With r2SCAN+rVV10, we obtain for AgGeTeSe (P4mm) a states at the Fermi level of 0.35 per eV per atom.
With r²SCAN, we obtain for Y2NiRuGa4 (Amm2) a states at the Fermi level of 0.67 per eV per atom.
Calculations on SrAu6Ge2 (C2/m) with r²SCAN yield a states at the Fermi level of 0.31 per eV per atom.
Calculations on Eu3VO5(OH)3 (P21/m) with r²SCAN yield a states at the Fermi level of 0.92 per eV per atom.
With r²SCAN, we obtain for SrCaPtGa (Amm2) a states at the Fermi level of 0.56 per eV per atom.
Calculations on Na3Zn4F12 (Im-3) with r²SCAN yield a states at the Fermi level of 0.26 per eV per atom.
With r²SCAN, we obtain for Ba2IrPt3Sn4 (P-4m2) a states at the Fermi level of 0.56 per eV per atom.
With r²SCAN, we obtain for YRhSn3 (I4mm) a states at the Fermi level of 0.31 per eV per atom.
With r²SCAN, we obtain for La2Pt4CuAl3 (P-4m2) a states at the Fermi level of 0.61 per eV per atom.
With r²SCAN, we obtain for Y4PdS3 (Cmmm) a states at the Fermi level of 0.43 per eV per atom.
Calculations on LaPd5 (P6/mmm) with r²SCAN yield a states at the Fermi level of 0.99 per eV per atom.
Calculations on SC16 GaAs (Pa-3) with r²SCAN yield a states at the Fermi level of 0.002 per eV per atom.
Calculations on Rh2CuAl (Fm-3m) with r²SCAN yield a states at the Fermi level of 0.81 per eV per atom.
Calculations on PtCu2Zn8 (Imm2) with r²SCAN yield a states at the Fermi level of 0.25 per eV per atom.
With r²SCAN, we obtain for HfTi2AuC (P4/mmm) a states at the Fermi level of 0.37 per eV per atom.
Calculations on MnPtCr2O8 (Cmmm) with r2SCAN+U yield a states at the Fermi level of 0.25 per eV per atom.
Calculations on Y3CoGa3 (C2/m) with r²SCAN yield a states at the Fermi level of 0.59 per eV per atom.
With r²SCAN, we obtain for Y3GaS2 (Immm) a states at the Fermi level of 0.18 per eV per atom.
Calculations on CuAu6Zn5 (Cmmm) with r²SCAN yield a states at the Fermi level of 0.23 per eV per atom.
Calculations on Rb6Au4F (P4/mnc) with r²SCAN yield a states at the Fermi level of 0.35 per eV per atom.
With r²SCAN, we obtain for Sr2Au3Ge5 (Ibam) a states at the Fermi level of 0.30 per eV per atom.
With r²SCAN, we obtain for Hf2ZrCo (Pnma) a states at the Fermi level of 1.24 per eV per atom.
Calculations on Pd2Au8Sn (C2/m) with r²SCAN yield a states at the Fermi level of 0.34 per eV per atom.
With r²SCAN, we obtain for SrLa2Mn6Ge6 (I4/mmm) a states at the Fermi level of 0.44 per eV per atom.